zincblende InP, (110)-oriented surface by r²SCAN+rVV10 => E_surf 0.85 J m⁻² [experiment: surface energy = 0.86 J/m² (single crystal, (110) face, indentation bend fracture)]
LaPdAu2 in Pmmn by DFT-r2SCAN => total DOS at the Fermi energy calculated with SOC 0.35 per eV per atom
trigonal Cu2Se3 in P-3m1 by r²SCAN+rVV10 => mean atomic volume 20.1 Å³ per atom
YxPr1−xVO3 (x = 0.5) in Pnma, random substitutional alloy by r²SCAN+U => ΔHf -3.23 eV per atom
hexagonal In2Ni3Ge in P6/mmm, on the lattice of Ni3In2Sn by DFT (LDA) => net spin moment 0.00 μB/atom
CsSb2 in C2/m by r²SCAN+rVV10 shifted to the HSE06 gap => calculated onset–gap separation (E_onset − E_gap) 0.50 eV, direct optical absorption onset E_onset at 10 μm⁻¹ 2.04 eV, optical absorption coefficient for vertical transitions at a wavelength of 589 nm 13 per μm, photovoltaic efficiency limit of a 0.5 μm film from direct optical transitions 21.0 %
tetragonal Al2AuZr in P4/mmm by DFT-PBEsol => ΔHf -0.61 eV per atom
monoclinic Zn4Mg5Sr2 in C2/m by DFT-r2SCAN => Vzz at the Sr nucleus 3.16 ×10²¹ V/m², ηQ(Sr) 0.41, magnitude of e²qQ/h at the Sr site 23.3 MHz, highest ν_NQR(Sr) 3.83 MHz